Calculated properties

r2SCAN gives tetragonal MoSi (#129) a mean interband ε2 from 800 to 2500 nm of 27.
r2SCAN+rVV10 gives monoclinic Ba<sub>3</sub>Pd<sub>2</sub>Sb<sub>4</sub> (#12) a mean interband ε2 from 800 to 2500 nm of 22.
r2SCAN gives orthorhombic ScMoB<sub>4</sub> (#71) a mean interband ε2 from 800 to 2500 nm of 21.
r2SCAN gives Ba2AgAu6Si (R-3m) a mean interband ε2 from 800 to 2500 nm of 28.